Computed values

Compound; Theory; Remark; Theoretical optical gap E_opt from Tauc extrapolation [eV]; Real part of the refractive index at 633 nm
amorphous In2O3-Ga2O3-WO3 (13.1 mol% Ga2O3 and 13.1 mol% WO3, balance In2O3); r2SCAN with HSE06's shift; a learned potential made the glass; 2.683; 2.106
amorphous TiO2-Ta2O5-Nb2O5-SiO2 (18.9 mol% Ta2O5, 7.5 mol% SiO2 and 6.9 mol% Nb2O5, balance TiO2); r2SCAN with HSE06's shift; a learned potential made the glass; 4.160; 2.257